First-principles data

CdZnSSe (P3m1) was studied in DFT (PBE), where its volume equals 25 A^3/atom.
Within hybrid DFT (HSE06), tetragonal AgI (P4/nmm) is found to have a calculated E_gap of 2.4 eV. In experiments on AgI (phase not stated), the band gap is 2.8 eV (direct).
Within DFT (PBEsol), Na (C2/m) (remark: doubtful) is found to have a Poisson's ratio ν_H in the Hill approximation of 0.318, a transverse sound velocity v_t of the polycrystalline aggregate of 1.785 km/s and a θ_D from elastic constants of 180.9 K. Experiment gives Na (Im-3m) a Poisson's ratio of 0.315 and a transverse speed of sound of 1620 m/s. Experiment gives Na (phase not stated) a Debye temperature of 158 K (calorimetric, low-temperature limit; bcc possibly partly transformed to hcp).
dolomite-type BaTi(BO3)2 (R-3) was studied in DFT (r2SCAN) (remark: or more), where its maximum directional electron effective mass equals 50 m_0.